Computed values

compound; symmetry; system; functional; remark; result
Li2CeCoO4; I-42m; -; r²SCAN+U; -; effective mass of holes in the a–b plane 5.4 m0
NiPdZnIn; F-43m; -; r²SCAN; -; "elastic constant C11 151 GPa; elastic constant C12 144 GPa; elastic constant C44 58.4 GPa"
Y5Ga2Sn; I4/mcm; -; r²SCAN; -; "partial DOS of Y 4d states at EF per eV and Y atom 0.80; partial DOS of Ga 4s states at EF per eV and Ga atom 0.019; partial DOS of Ga 4p states at EF per eV and Ga atom 0.22; partial DOS of Sn 5s states at EF per eV and Sn atom 0.005; partial DOS of Sn 5p states at EF per eV and Sn atom 0.059"
Mg5Ti13O30; Cm; -; r²SCAN+U; -; "density-of-states mass of conduction electrons 4.8 m0; CB effective density of states at 300 K 2.7e+20 cm^-3; energy distance to the next-lowest conduction band with the same spin orientation 0.04 eV; opposite-spin CB edge relative to the overall CB minimum 0.04 eV; hole effective mass mp* 14 m0; valence-band density-of-states effective mass 6.3 m0"
LaPtAs; P6_3/mmc; -; r²SCAN; -; "ε″ (interband, 0.5 eV) 15; ε″ (interband, 0.75 eV) 21; ε″ (interband, 1 eV) 11; ε″ (interband, 1.25 eV) 30; ε″ (interband, 1.5 eV) 21; ε″ (interband, 2 eV) 12"
BaGa(BO3)F2; P63/m; B vacancy; r²SCAN with HSE06 band edges; further charges may be stable; FWHM at 300 K of the luminescence from hole capture by a centre of charge -3 0.61 eV
Y4AlS3; Cmmm; -; r²SCAN; -; electronic density of states at the Fermi level N(EF) 0.37 per eV per atom
Bi2MnGaO6; P1; -; r²SCAN+U; -; spontaneous magnetization 0.38 T